DFT results

r²SCAN gives CaLaH5 (I4_1md) a highest vibration at Γ, without the longitudinal shift of 1210 cm⁻¹, a frequency of the strongest infrared line of 702 cm⁻¹, a share of the strongest infrared line in the strength of all of 32 %, a strength of the strongest infrared line of 6206 km/mol per formula unit and a strength per volume of all the infrared lines of 231.26 km/mol per Å³. r²SCAN gives LaAu2Cd3 (P6/mmm) a highest vibration at Γ, without the longitudinal shift of 195 cm⁻¹, a lowest optical vibration of 27 cm⁻¹ and a frequency of La in step with its own copies of 82 cm⁻¹. r²SCAN gives SrTlInGa2 (I-4m2) a highest vibration at Γ, without the longitudinal shift of 229 cm⁻¹, a lowest optical vibration of 43 cm⁻¹ and a frequency of Sr in step with its own copies of 74 cm⁻¹. r²SCAN gives Cs2LiVO4 (Cmc21) a highest vibration at Γ, without the longitudinal shift of 873 cm⁻¹, a frequency of the strongest Raman line of 847 cm⁻¹, a scattering efficiency of the strongest Raman line above 50 cm⁻¹ of 83.6 10⁻⁹ per cm and steradian, a scattering efficiency of all the Raman lines above 50 cm⁻¹, longitudinal ones aside of 307.9 10⁻⁹ per cm and steradian and a share of the strongest Raman line in the area of all above 50 cm⁻¹, longitudinal ones aside of 27 %. r2SCAN+rVV10 gives AlPO4 (C222_1) a highest vibration at Γ, without the longitudinal shift of 1210 cm⁻¹, a strongest Raman line between 120 and 400 cm⁻¹ of 289 cm⁻¹, a scattering efficiency of the strongest Raman line between 120 and 400 cm⁻¹ of 14.9 10⁻⁹ per cm and steradian, a scattering efficiency of all the Raman lines between 120 and 400 cm⁻¹, longitudinal ones aside of 32.0 10⁻⁹ per cm and steradian and a share of the strongest Raman line between 120 and 400 cm⁻¹ in the spectrum's area of 18 %. r²SCAN predicts that ThC4 (P-3m1) has a highest vibration at Γ, without the longitudinal shift of 1457 cm⁻¹, a lowest optical vibration of 54 cm⁻¹ and a root-mean-square frequency of the vibrations of 793 cm⁻¹. r²SCAN predicts that ScNiSi3 (Cmmm) has a highest vibration at Γ, without the longitudinal shift of 492 cm⁻¹, a lowest optical vibration of 102 cm⁻¹ and a frequency of Sc in step with its own copies of 195 cm⁻¹. r²SCAN predicts that PbBi2S4 (R-3m) has a highest vibration at Γ, without the longitudinal shift of 256 cm⁻¹.